Q: What does DFT-PBEsol give for CuSiSr [P4/nmm]?
A: The unit-cell volume (Z = 2) is 126.0 Å³ and the volume per atom is 21.00 Å³.

Q: What does r2SCAN+rVV10 give for Bi4Mg3Te9 [C2/m]?
A: The volume of the unit cell is 1017 Å³, the number of formula units Z is 2 and the volume per atom is 31.79 Å³.

Q: What does DFT-PBEsol give for CoCu [R-3m]?
A: The unit cell volume (hexagonal axes) is 65.16 Å³, the number of formula units Z is 3 and the volume per atom is 10.86 Å³.

Task: estimate the DFT (r2SCAN) result for KMgH3 [Pm-3m].
Answer: unit cell volume (Z = 1) 63.31 Å³

Q: What does PBE+U give for Ca5NiO15V4 [P-3m1]?
A: The cell volume V is 290.0 Å³, the number of formula units Z is 1 and the volume per atom is 11.60 Å³.

Q: What does PBE+D3(BJ) give for Br2I2PbSr [C2/m]?
A: The unit cell volume is 489.8 Å³ and the number of formula units Z is 2.

Q: What does r2SCAN+U give for Fe2AlVO6 [P1]?
A: The cell volume (Z = 1) is 98.40 Å³.

Q: What does DFT-PBE give for AuLa2O4Y [P4/mmm]?
A: The unit cell volume (Z = 1) is 153.4 Å³.

Task: estimate the PET-OMAD-S (machine-learned potential) result for Ta9Sn2Pb [C2/m].
Answer: unit cell volume 440.4 Å³, number of atoms in the cell 24 and volume per atom 18.35 Å³

Q: What does DFT (r2SCAN) give for ScHf5 [P-62m]?
A: The cell volume V (Z = 1) is 135.2 Å³.

Q: What does r2SCAN+rVV10 give for Au4Bi2S [I4/mmm]?
A: The unit-cell volume is 317.8 Å³ and the number of atoms in the cell is 14.

Task: estimate the DFT (r2SCAN) result for MgRuB [Fddd].
Answer: unit cell volume 625.9 Å³ and number of formula units Z 16